DFT results

Compound	Space group	Case	Functional	Largest long-lived d-shell local moment in the paramagnetic state [Bohr magnetons]	Largest instantaneous d-electron local moment [Bohr magnetons]	QP mass enhancement
Ti2VAu	P42/mmc	-	PBEsol+DMFT	0.542	2.062	1.426
Sr2Cu2O5	Pbam	-3% uniaxial strain along [001], other dimensions held	PBEsol+DMFT	0.010	0.864	1.151